HSE predicts that the (100) surface of cubic Na3PSe4 (I-43m) (ending in 2 Se over Na3P, from the bulk band edges) has a VBM depth below vacuum of 5.97 eV. r2SCAN+U gives the (11-20) surface of Co2GeO4 (R-3m) (ending in half a plane of CoO2 over CoGeO2, from the bulk band edges) a VBM depth below vacuum of 6.24 eV. GGA-PBEsol predicts that a (1 0 0) slab of KP (potassium phosphide) (P2_12_12_1) (d_slab = 6.0 Å) has a VBM depth below vacuum of 2.70 eV. HSE predicts that a (0 0 1) slab of weberite-type Gd3NbO7 (Cmcm) (Gd2O3 termination above 2 O, from the bulk band edges) has a VBM depth below vacuum of 5.14 eV.